Computed values

Calculations on LiScTl2 (P4/mmm) with r²SCAN yield a volume of the unit cell (4 atoms) of 87.76 Å³ and a volume per atom of 21.94 Å³.
Calculations on AlGaPN (I-4m2) with r²SCAN yield a volume of the unit cell of 206.9 Å³, a number of atoms in the cell of 16 and a volume per atom of 12.93 Å³.
With GGA-PBE, we obtain for BaPbZr2O6 (Amm2) a volume of the unit cell (20 atoms) of 299.8 Å³ and a volume per atom of 14.99 Å³.
With GGA-PBE, we obtain for LaAu2Cd (Fm-3m) a volume of the unit cell of 378.2 Å³ and a number of atoms in the cell of 16.